Simulation summary

[r2SCAN with HSE06 band edges] zinc-blende ZnO, point defect V_O, at the allowed chemical potentials that minimize its formation energy (remark: further charges may be stable): formation energy with the Fermi level at midgap = 0.30 eV
[r2SCAN with HSE06 band edges] Ba2SrO3 (Immm), point defect O_i, at the allowed chemical potentials that minimize its formation energy (remark: further charges may be stable): formation energy E_f of the defect with charge 0 for a Fermi level at the top of the valence band = 0.75 eV, formation energy E_f of the defect with charge -1 for a Fermi level at the top of the valence band = 3.57 eV, formation energy E_f of the defect with charge -2 for a Fermi level at the top of the valence band = 5.46 eV
[r2SCAN+rVV10 with HSE06 band edges] ordered MoSe1.5S0.5 (P3m1), point defect H_i, at the allowed chemical potentials that minimize its formation energy (remark: further charges may be stable): formation energy E_f of the defect with charge +1 for a Fermi level at the top of the valence band = 1.20 eV, formation energy E_f of the defect with charge -1 for a Fermi level at the top of the valence band = 3.31 eV
[r²SCAN] Ba2Au3 (R-3m): calculated band gap including spin-orbit coupling = 0.00 eV